Simulation summary

crystal, space group, method, total magnetic moment per formula unit [μB]
orthorhombic ZrNbMn, #74, DFT-r2SCAN, 0.00
hexagonal YMn3NiB, #191, DFT-r2SCAN, 9.75
triclinic EuMo(PO4)2, #2, r²SCAN+U, 9.0
monoclinic BeH2B2O5, #5, DFT-r2SCAN, 0.00